Computed values

| Crystal | Symmetry | Method | Result |
|---|---|---|---|
| Mg2Cd2Hg4TeSe7 | I4mm | PET-OMat-S (machine-learned potential) | unit cell volume (32 atoms) 778.4 Å³ |
| MoRuIrO6 | P3m1 | MACE-MPA-0 (machine-learned potential) | unit cell volume 91.65 Å³; number of atoms in the cell 9; volume per atom 10.18 Å³ |
| Ca3NiO4 | R-3c | r2SCAN meta-GGA | unit cell volume (hexagonal axes) 628.7 Å³; number of atoms in the cell 48 |
| Lu2TlC | P63/mmc | r2SCAN meta-GGA | unit cell volume 167.9 Å³; number of atoms in the cell 8 |